Computed values

- Cs5F4FrH2 in C2/m: PBEsol total (electronic + ionic) dielectric constant 10
- BaCdO7P2 in P-1: r²SCAN total (electronic + ionic) dielectric constant 10
- O9Sb3Y in Cmcm: r²SCAN total (electronic + ionic) dielectric constant 14
- BeMg3S4 in Cm: PBEsol total (electronic + ionic) dielectric constant 7
- InAl4PAs4 in R3m, -1.5% uniaxial strain along [0001]: r²SCAN total (electronic + ionic) dielectric constant 11
- VOF3 in P21/c: r²SCAN and r²SCAN+rVV10 total (electronic + ionic) dielectric constant 5
- CaO6SnY2 in R3: PBEsol total (electronic + ionic) dielectric constant 13
- Ba2GaS5Y in P-1: r²SCAN and r²SCAN+rVV10 total (electronic + ionic) dielectric constant 12
- ilmenite-type GeO3Zn: PBEsol total (electronic + ionic) dielectric constant 15
- enargite-type Cu3PS4, biaxially strained by +0.8% in the (001) plane: r²SCAN total (electronic + ionic) dielectric constant 10
- Ca2S2SeSn in C2: PBEsol total (electronic + ionic) dielectric constant 46
- ordered Ga0.5Al0.5As in P-4m2, [100], [001] shear strain component = +5.4%: r²SCAN total (electronic + ionic) dielectric constant 12